DFT results

We ran PET-MAD-S 1.6 (machine-learned potential) on Hf2MoAu [P4/mmm] and found that its cell volume is 74.97 Å³ and its number of atoms in the cell is 4.

When BaAl3 [Pmmm] is calculated with DFT-PBEsol, the cell volume (Z = 1) is 92.35 Å³ and the volume per atom is 23.09 Å³.